SrS3 (P-421m), electrons
functional: HSE06 with spin–orbit coupling
highest power factor over relaxation time (300 K): 12 ×10¹⁰ W/(m K² s)
highest power factor over relaxation time (600 K): 38 ×10¹⁰ W/(m K² s)
highest power factor over relaxation time (900 K): 63 ×10¹⁰ W/(m K² s)

BaSrZr2O6 (Cmmm), holes
functional: r2SCAN with spin–orbit coupling
highest power factor over relaxation time (300 K): 23 ×10¹⁰ W/(m K² s)
highest power factor over relaxation time (600 K): 52 ×10¹⁰ W/(m K² s)
highest power factor over relaxation time (900 K): 71 ×10¹⁰ W/(m K² s)

AgBiW₂O₈ (No. 12), n-type carriers
functional: r2SCAN with spin–orbit coupling
highest power factor over relaxation time (300 K): 6.7 ×10¹⁰ W/(m K² s)
highest power factor over relaxation time (600 K): 15 ×10¹⁰ W/(m K² s)
highest power factor over relaxation time (900 K): 18 ×10¹⁰ W/(m K² s)

SrZnOSe (No. 186), holes
functional: r2SCAN with spin–orbit coupling
highest power factor over relaxation time (300 K): 5.9 ×10¹⁰ W/(m K² s)
highest power factor over relaxation time (600 K): 18 ×10¹⁰ W/(m K² s)
highest power factor over relaxation time (900 K): 32 ×10¹⁰ W/(m K² s)

AgIrS₂ (No. 11), holes
functional: r2SCAN with spin–orbit coupling
remark: The undoped crystal's own electrons and holes change the coefficient by 10 μV/K or more up to 10¹⁸ per cm³ at 900 K, and the second set's often at heavier doping and lower temperature too. Those values hang on the gap, and on giving electrons and holes the same relaxation time. r2SCAN usually makes a gap too narrow. HSE06 gives these bands a gap of 1.82 eV
highest power factor over relaxation time (300 K): 22 ×10¹⁰ W/(m K² s)
highest power factor over relaxation time (600 K): 44 ×10¹⁰ W/(m K² s)
highest power factor over relaxation time (900 K): 67 ×10¹⁰ W/(m K² s)

ScPSe₂S₂ (No. 2), n-type carriers
functional: HSE06 with spin–orbit coupling
highest power factor over relaxation time (300 K): 7.5 ×10¹⁰ W/(m K² s)
highest power factor over relaxation time (600 K): 15 ×10¹⁰ W/(m K² s)
highest power factor over relaxation time (900 K): 22 ×10¹⁰ W/(m K² s)

Ba₃Zr₂TiO₉ (No. 164), n-type carriers
functional: HSE06 with spin–orbit coupling
highest power factor over relaxation time (300 K): 19 ×10¹⁰ W/(m K² s)
highest power factor over relaxation time (600 K): 56 ×10¹⁰ W/(m K² s)
highest power factor over relaxation time (900 K): 86 ×10¹⁰ W/(m K² s)

ordered GeTe₀.₂₅Se₀.₇₅ (No. 160), n-type carriers
functional: r2SCAN with spin–orbit coupling
remark: The undoped crystal's own electrons and holes change the coefficient by 10 μV/K or more up to 10¹⁸ per cm³ at 300 K, up to 10¹⁹ at 600 K and up to 10²⁰ at 900 K, and the second set's often at heavier doping and lower temperature too. Those values hang on the gap, and on giving electrons and holes the same relaxation time. r2SCAN usually makes a gap too narrow. HSE06 gives these bands a gap of 0.21 eV
highest power factor over relaxation time (with a coefficient of at least 100 microvolt per K, 300 K): 4.3 ×10¹⁰ W/(m K² s)
highest power factor over relaxation time (with a coefficient of at least 100 microvolt per K, 600 K): 21 ×10¹⁰ W/(m K² s)
highest power factor over relaxation time (with a coefficient of at least 100 microvolt per K, 900 K): 57 ×10¹⁰ W/(m K² s)

SrCaZnAsP (No. 36), holes
functional: HSE06 with spin–orbit coupling
highest power factor over relaxation time (600 K): 17 ×10¹⁰ W/(m K² s)
highest power factor over relaxation time (900 K): 32 ×10¹⁰ W/(m K² s)

Ba₃Al₃P₅ (No. 167), holes
functional: r2SCAN with spin–orbit coupling
highest power factor over relaxation time (300 K): 6.8 ×10¹⁰ W/(m K² s)
highest power factor over relaxation time (600 K): 7.8 ×10¹⁰ W/(m K² s)
highest power factor over relaxation time (900 K): 8.1 ×10¹⁰ W/(m K² s)

Na₂CdCl₄ (No. 55), n-type carriers
functional: HSE06 with spin–orbit coupling
highest power factor over relaxation time (300 K): 2.7 ×10¹⁰ W/(m K² s)
highest power factor over relaxation time (600 K): 7.3 ×10¹⁰ W/(m K² s)
highest power factor over relaxation time (900 K): 13 ×10¹⁰ W/(m K² s)

CaZr(BO₃)₂ (No. 148), holes
functional: HSE06 with spin–orbit coupling
highest power factor over relaxation time (300 K): 21 ×10¹⁰ W/(m K² s)
highest power factor over relaxation time (600 K): 32 ×10¹⁰ W/(m K² s)
highest power factor over relaxation time (900 K): 33 ×10¹⁰ W/(m K² s)